First-principles data

r²SCAN gives Ti5Pb3 [Cmcm] a unit cell volume of 640.6 Å³ and a number of formula units Z of 4.
r2SCAN+rVV10 gives triclinic Cr2 O24 P4 Pb1 Sn3 [P1] a unit cell volume of 481.4 Å³, a number of atoms in the cell of 34 and a volume per atom of 14.16 Å³.